Simulation summary

Crystal, Symmetry, System, Functional, Result
ordered Ga0.75Al0.25Te0.25Se0.75, "P3m1, trigonal", (0001)-plane biaxial strain: +1.5%, HSE06+D3, strain perpendicular to the (0001) plane -0.783 %
Rb3CaCu2F9, "C2, monoclinic", -, r²SCAN+U, largest on-site spin moment (sphere-integrated) 0.80 μ_B; relative energy of the lowest-lying non-altermagnetic spin structure (lowest altermagnet taken as zero) -2.2 meV per magnetic atom
Ge24N31H, R3m, -, DFT-r2SCAN, density ρ 6.47 g cm⁻³; energy above the convex hull of competing phases 162 meV/atom; cohesive energy of the solid 4.36 eV/atom
BiVO(PO4), "P-1, triclinic", -, r²SCAN+U, electron DOS mass mde 2.5 m_0; Nc at room temperature 9.8e+19 cm⁻³; energy difference from the first conduction band to the next with the same spin 0.73 eV; hole density-of-states effective mass 32 m_0; effective density of states for holes at room temperature 4.6e+21 cm⁻³; energy offset ΔE to the next same-spin valence band 0.01 eV
KMnBr6, "R-3, rhombohedral", -, PET-OMat-S (machine-learned potential), minimum optical phonon frequency ω_min at the Γ point (imaginary modes negative) 16.93 cm⁻¹
ordered Mg0.5Hg0.5S, "P3m1, trigonal", "ε_[1-100] = +0.75%, uniaxial", DD-RSH-CAM, theoretical E_gap 2.02 eV
Sc4C3, "I-43d, cubic", -, DFT-r2SCAN, direction-averaged coefficient of linear thermal expansion (CLTE) at room temperature 8.9 10⁻⁶/K; linear thermal expansivity α averaged over the range 300–1000 K 10.0 10⁻⁶/K; coefficient of thermal expansion at room temperature in the full quasiharmonic approximation 9.3 10⁻⁶/K; mean Gruneisen coefficient γ(300 K) 1.26; thermal pressure slope αV·KT at room temperature 3.1 MPa/K; ZPE-induced relative change in equilibrium volume 0.65 % of volume
CoAlCr4S8, F-43m, -, r²SCAN and HSE06, largest longitudinal component of the piezoelectric stress tensor in any direction 0.20 C/m2; largest longitudinal piezoelectric charge coefficient 2.0 pC/N; maximum shear piezoelectric coefficient d 3.4 pC/N; abs(dh) 0.0 pC/N; maximum longitudinal piezoelectric voltage coefficient 18.2 mV m/N; square of the maximum thickness-mode electromechanical coupling factor 0.2 %